Computed values

At the r2SCAN level, La2Co2Ga2N (C2/m) shows a field gradient Vzz (La) of 3.46 ×10²¹ V/m², a field gradient's asymmetry (La) of 0.71, a quadrupole coupling size (La) of 17.2 MHz, a highest NQR line (La) of 3.50 MHz, a field gradient Vzz (Co) of -2.38 ×10²¹ V/m² and a field gradient's asymmetry (Co) of 0.52.